Task: estimate the r2SCAN+rVV10 result for GaAl2MoTe6 (C2).
Answer: cell volume 2518 Å³ and number of formula units Z 8